DFT results

compound  symmetry  functional  result
MgBe2P2  P-3m1  r²SCAN  cell volume (Z = 1) 71.30 Å³
Bi8Te9  R-3m  rVV10  cell volume V (hexagonal axes, Z = 3) 1849 Å³
ErTi2Fe9  R-3m  r²SCAN  unit cell volume (hexagonal axes, Z = 3) 496.4 Å³
Sn3GeSe4  R3m  DFT-LDA  cell volume V (hexagonal axes) 603.8 Å³; number of formula units Z 3
Y2ZnPd3  R-3m  GGA-PBEsol  cell volume V (hexagonal axes) 325.0 Å³; number of formula units Z 3
Ta7Au6  R-3m  EAM (force field)  conventional cell volume (hexagonal axes) 725.6 Å³; number of atoms in the cell 39
ZnTi2GeS6  Pm  r2SCAN+rVV10  volume of the conventional unit cell 1594 Å³; number of formula units Z 8
cubic BaSnO3  Pm-3m  SevenNet-0 (machine-learned potential)  unit-cell volume (5 atoms) 73.42 Å³
BaFe2PAs  Fmm2  GGA-PBEsol  unit cell volume 359.4 Å³; number of formula units Z 4
SrMg4Sn2  P42/mnm  r2SCAN+rVV10  cell volume V (14 atoms) 364.4 Å³; volume per atom 26.03 Å³
ordered ZrMo1.5W0.5O8  P1  GGA-PBEsol  cell volume V 283.4 Å³; number of atoms in the cell 22
alpha-Sn  Fd-3m  GGA-PBE  unit cell volume (8 atoms) 294.7 Å³
CaMgCl4  C2/m  PET-MAD-S 1.6+D3(BJ) (machine-learned potential)  unit cell volume (Z = 2) 296.3 Å³
K3TiF6  P-1  r2SCAN+U  volume of the conventional unit cell 169.0 Å³; number of formula units Z 1; volume per atom 16.90 Å³
Ba3GeO  Pm-3m  r²SCAN  volume of the unit cell 155.2 Å³; number of formula units Z 1
(SF3)(BF4)  R3  HSEsol  unit cell volume (hexagonal axes, Z = 3) 511.4 Å³
KSbSe2  P-1  PBE+D3  unit cell volume (16 atoms) 475.8 Å³; volume per atom 29.74 Å³
Tm(HCO2)3  R3m  r²SCAN  volume of the conventional unit cell (hexagonal axes, 39 atoms) 355.3 Å³
Ni3Al2Sn  P-3m1  MACE-MPA-0 (machine-learned potential)  cell volume V 79.73 Å³; number of formula units Z 1; volume per atom 13.29 Å³
TiMn2B2  I4/mmm  r²SCAN  unit cell volume 100.8 Å³; number of formula units Z 2
MoW3Ru10Cu2  Imm2  HSE  unit-cell volume 435.5 Å³; number of formula units Z 2
CoSbS2Te2  P-6m2  PET-OMat-S (machine-learned potential)  conventional cell volume (Z = 1) 149.9 Å³
wurtzite ZnSe  P63mc  PBE+D3(BJ)  unit cell volume (Z = 2) 90.78 Å³
Rb2PdC2  P-3m1  GGA-PBEsol  unit cell volume (Z = 1) 128.8 Å³; volume per atom 25.77 Å³